First-principles data

| formula | space group | case | functional | remark | result |
|---|---|---|---|---|---|
| CaCrSi2O6 | Pbca | - | r2SCAN+U | - | ⟨q_Bader⟩(Ca) 1.61 e; ⟨q_Bader⟩(Cr) 1.48 e; ⟨q_Bader⟩(Si) 3.32 e; ⟨q_Bader⟩(O) -1.62 e |
| R-3m CuAlO2(01-12) on R-3m CuInO2(11-20) | - | - | r2SCAN+rVV10 with HSE06 band edges | - | barrier height for holes going from the film to the substrate -0.0120 eV; barrier height for electrons going from the substrate to the film 1.80 eV |
| amorphous Zr65Ti22Ta13 oxide | - | - | r2SCAN+rVV10 | a learned potential made the glass | average Born effective charge of O -2.61 e; average Born effective charge of Ta 6.23 e; average Born effective charge of Ti 4.95 e; average Born effective charge of Zr 5.34 e |
| MoPt₂ | #71 | - | PBEsol+SOC | - | phonon energy ħω below which 50% of the resistivity ρ(77 K) arises 14 meV |
| Al₆Au₂Pd(100) slab | #71 | film 8.5 angstroms in thickness | LDA | - | E_vac − EF 4.6 eV |
| EuN₁₀Si₇ | #7 | - | r²SCAN | - | atomic volume 12 Å3/atom |
| As₄Hf₃Ni₃Pd | #6 | - | HSE06 | - | computed band gap in the presence of spin-orbit coupling 0.00 eV |
| Tl4Ce3YS8 | R-3m | - | r2SCAN+rVV10 | - | Ce atomic magnetic moment μ(Ce) 0.99 Bohr magnetons |
| Cd₃O₆Pu | #2 | - | r2SCAN+U | - | atomic volume 15 Å3/atom |
| Br₅Cs₂Na₃ | #12 | - | r2SCAN+rVV10 | - | conduction-band density-of-states effective mass 0.36 m₀; conduction band effective density of states Nc at 300 K 5.5e+18 per cm³; energy of the next conduction band above the lowest one 1.19 eV; effective mass of holes 3.0 m₀; hole DOS effective mass 4.7 m₀; VB effective density of states at 300 K 2.6e+20 per cm³ |
| Mg2PtSn2 | C2/m | - | r²SCAN | - | imaginary part of the interband dielectric function at 3 eV 16; imaginary part of the interband dielectric function at 5 eV 6.1 |
| CaCo₂Ru₄Sb₇Ta₃TiV₂ | #1 | - | r²SCAN | - | formation energy per atom -0.4 eV atom⁻¹ |
| iron orthotantalate | #13 | - | r2SCAN+U | - | magnetization M 0.0 Bohr magnetons per atom |
| Cu₂GeSe₄Sr | #40 | Sb substituting for Ge | r2SCAN with HSE06 band edges | - | (+1/0) level relative to the valence band maximum 0.74 eV; (+1/0) level's depth below the conduction band minimum 0.96 eV; (0/-1) level relative to the valence band maximum 1.15 eV; (0/-1) level's depth below the conduction band minimum 0.55 eV |
| Cu2InAlTe4 | I-4 | - | r²SCAN | - | formation energy per atom -0.4 eV atom⁻¹ |
| Al₂GaInO₆ | #15 | temperature: 300 K | r²SCAN | - | a-axis lattice thermal conductivity of a single 100 nm grain 3.9 W/m-K; phonon thermal conductivity in the b direction inside one 100 nm grain 2.9 W/m-K; lattice thermal conductivity along the c axis within a single 100 nm grain 5.3 W/m-K |
| Co₃GaSm₃ | #63 | - | r²SCAN | - | single-crystal elastic constant C44 24.1 GPa; single-crystal elastic constant C55 16.6 GPa; single-crystal elastic constant C66 23.4 GPa |
| BaCa2ZnS4 | Cmcm | S vacancy, site 4a at 0 0 0 | r2SCAN with HSE06 band edges | further charges may be stable; The perfect crystal gains by a distortion that a defect or a carrier set off in another calculation, so it is probably unstable at 0 K, and these numbers are for the undistorted form | zero-phonon line (ZPL) for hole capture at q = +1 2.18 eV; dFC (hole capture, initial charge state +1) 0.63 eV; ⟨ħω⟩ (h⁺ capture, initial q = +1) 27 meV; lower bound to the Huang-Rhys S factor for hole capture at a centre in charge state +1 23.8; classical hole capture barrier from the configuration coordinate diagram (initial charge +1) 0.94 eV; photoluminescence peak energy for radiative recombination of a valence-band hole with the defect in charge state +1 1.54 eV |
| I4/mmm Y₂BiO₂(001) on F-43m SiGe(110) | - | - | r2SCAN+rVV10 with HSE06 band edges | this method failed a lab check: a barrier's change between two metals on one substrate | φBn 1.01 eV; φBp 0.00291 eV |
| Ba4Sr2Ca5 | Pbam | - | r²SCAN | - | atomic volume 54 Å3/atom |
| Ni₁₋ₓRhₓ (x = 0.508) | #225 | disordered solid solution | r²SCAN | - | enthalpy of mixing 36.0 meV/atom; regular solution parameter Ω 0.144 eV per shared site; net spin magnetic moment per atom 0.75 Bohr magnetons per atom; mass density 10.85 g/cm3; (V − V_Vegard)/V_Vegard 2.8 % |
| Mg₂N₂Zn | #139 | excess electron self-trapped as a small polaron | r²SCAN | no self-trapped carrier was found | stabilisation energy of the self-trapped state 0.00 eV |
| IrLiO₆Sn₂ | #146 | - | MACE-MPA-0 (machine-learned potential) | - | lowest q = 0 optical phonon frequency ν_opt (minus sign if imaginary) 116.8 cm^-1 |
| La2NiPt | Amm2 | - | r²SCAN | - | energy width ΔE of the hyperbolic window 0.00 eV; average interband contribution to Im(ε) in the 800–2500 nm range 20 |
| In2Ge3Sb2 | Pm | - | r2SCAN+rVV10 | - | atomic volume 29 Å3/atom |
| ScSb on InGaAs2(110) | - | - | r2SCAN with HSE06 band edges | this method failed its lab check | φBn -0.22 eV; φBp 0.74 eV |
| Ag₃Sb₄ScSr₂ | #115 | - | r2SCAN+rVV10 | - | D(EF) with spin-orbit interaction 0.41 per eV per atom |
| CdInPSe | #160 | - | r²SCAN | signs depend on the cell's orientation | d33 coefficient for second-harmonic generation 72.1 pm/V; d22 coefficient for second-harmonic generation -48.0 pm/V; d31 coefficient for second-harmonic generation -31.6 pm/V |
| AuGeP(110) slab | #5 | top layer Ge, then Au, from the bulk band edges | HSE06 | - | E_vac − E_VBM 4.6 eV |
| Zn2Ti3O8 | P4332 | Zn 2p3/2 core level | HSE06 | - | EB referred to the valence-band maximum (VBM) 1015.82 eV |
| CsNaZrS3 | Cmcm | - | r2SCAN+rVV10 | - | electron effective mass me* along the c direction 0.36 m₀; effective mass of electrons along the crystallographic a axis 0.62 m₀; electron mass parallel to the b-axis 7.4 m₀ |
| Mo₃NZn₂ | #213 | - | r²SCAN | - | small-sphere absorption in water over the 400–700 nm range 12 μm²/μm³; small-sphere absorption in water over the 700–1350 nm range 4.5 μm²/μm³ |